Calculated properties

(101)-oriented Ag<sub>7</sub>CuMg<sub>16</sub>Ga<sub>8</sub>Te<sub>32</sub> surface [No. 121] | r2SCAN | surface energy: 0.40 J/m2
(310)-oriented sodalite-type Sr<sub>4</sub>Al<sub>6</sub>O<sub>12</sub>S surface | r2SCAN (remark: may be polar) | surface energy: 1.43 J/m2
La-Mg-Al compound LaMg<sub>8</sub>Al<sub>4</sub> [No. 139], (321) face | r2SCAN | surface energy: 0.82 J/m2
lanthanum zinc aluminum silicide (LaZn<sub>2</sub>AlSi) [No. 44], (110) face | r2SCAN+rVV10 | surface energy: 1.31 J/m2
copper chromium vanadium sulfide (Cu<sub>2</sub>CrV<sub>3</sub>S<sub>8</sub>) [No. 166], (11-23) face | r2SCAN+rVV10 | surface energy: 0.88 J/m2
(010)-oriented BaSrCdPBi surface [No. 36], t<sub>film</sub> = 17.0 Å | PBEsol | surface energy: 0.84 J/m2
rubidium uranium oxide (RbUO<sub>3</sub>) [No. 221], (100) face | r2SCAN | surface energy: 0.86 J/m2
Y-Co-Ga compound Y<sub>4</sub>Co<sub>3</sub>Ga<sub>16</sub> [No. 123], (103) face, without spin polarization | r2SCAN | surface energy: 1.32 J/m2
BaCa3TiAs4 [P-43n], (211) surface | r2SCAN (remark: may be polar) | surface energy: 0.91 J/m2
(010)-oriented RbSbBrF<sub>3</sub> surface [No. 2] | r2SCAN+rVV10 | surface energy: 0.24 J/m2
Ta-Mo-Rh compound Ta<sub>3</sub>Mo<sub>2</sub>Rh [No. 65], (010) face, t<sub>film</sub> = 6.7 Å | PET-OMAD-S (machine-learned potential) | surface energy: 3.35 J/m2
lithium vanadium phosphide (Li<sub>5</sub>VP<sub>3</sub>) [No. 44], (101) face | r2SCAN (remark: may be polar) | surface energy: 0.54 J/m2
HfPtAl [P-62m], (11-20) surface | r2SCAN | surface energy: 2.00 J/m2
K3I2Br [P-3m1], (10-12) surface | r2SCAN | surface energy: 0.11 J/m2
zirconium platinum germanide (ZrPtGe) [No. 216], (111) face | r2SCAN | surface energy: 1.80 J/m2
Ag26ZnF27 [Fm-3m], (110) surface | r2SCAN | surface energy: 0.50 J/m2
tantalum nickel telluride (TaNi<sub>2</sub>Te<sub>3</sub>) [No. 11], (20-1) face, Te termination above Te, Ni, TaTe and Ni | r2SCAN+rVV10 | surface energy: 0.39 J/m2
(10-1)-oriented AlSiPN<sub>4</sub> surface [No. 11] | r2SCAN | surface energy: 1.62 J/m2
C14 Laves phase NbFe2 [P63/mmc], (11-20) surface | r2SCAN | surface energy: 2.72 J/m2
calcium ruthenium oxide (Ca<sub>2</sub>Ru<sub>3</sub>O<sub>8</sub>) [No. 12], (110) face | r2SCAN | surface energy: 1.07 J/m2
(100)-oriented trinickel phosphide surface [No. 63], Ni<sub>3</sub>P termination above Ni<sub>3</sub>P | r2SCAN | surface energy: 2.09 J/m2
(01-13)-oriented Ti<sub>2</sub>TaC<sub>2</sub>N surface [No. 164] | r2SCAN | surface energy: 2.01 J/m2
ThCo2 [I41/amd], (101) surface | r2SCAN | surface energy: 1.65 J/m2
rubidium niobium oxide (Rb<sub>2</sub>Nb<sub>5</sub>O<sub>8</sub>) [No. 123], (001) face | r2SCAN | surface energy: 0.45 J/m2